Simulation summary

At the GGA-PBE level, PdLa [Fm-3m] shows a total magnetic moment per formula unit of 0.00 μB. According to DFT-LDA, NiInF3 [Pm-3m] has a magnetic moment of 0.00 μB per formula unit. According to r²SCAN, GaCr3B4 [Pmmm] (remark: the magnetic order is undecided) has a total magnetization of 0.00 μB per formula unit. According to r²SCAN, Mo2HfO5 [Cc] has a magnetic moment per formula unit of 0.00 μB. At the r²SCAN level, Mg2ThGe2 [P4/mmm] shows a magnetic moment of 0.00 μB per formula unit. According to optB86b-vdW, CrPbF6 [R-3] (remark: another spin order may be lower) has a magnetic moment of 2.0 μB/formula unit. According to r²SCAN, Ir16Hf15YbLa8 [P-4m2] has a total magnetic moment per formula unit of 0.00 Bohr magnetons. At the r²SCAN+rVV10 level, K3NaMnO3I2 [C2/m] shows a total spin moment per formula unit of 0.00 μB. At the DFT-LDA level, Mn2PF [R-3m] (remark: not the ground state) shows a total magnetic moment per formula unit of 6.78 Bohr magnetons. According to r²SCAN, AgLa4Te3 [Pm-3m] has a magnetic moment of 1.45 μB/formula unit. According to GGA-PBE, NaAuO [I4/mmm] has a total spin moment of 0.00 μB per formula unit. At the r²SCAN+rVV10 level, full-Heusler SnHgBa2 shows a magnetic moment per formula unit of 0.00 μB. At the r²SCAN level, Mn2SnSe4 [Cmmm] shows a net magnetic moment of 0.00 μB per formula unit. According to r²SCAN, SrMg2CrN4 [I-42m] has a magnetic moment per formula unit of 0.00 μB. According to r²SCAN, MoZnN2 [P63/mmc] has a magnetic moment of 0.00 μB per formula unit. At the r²SCAN level, Ni3V5Hf2 [Pmma] shows a net magnetic moment of 0.00 μB/formula unit.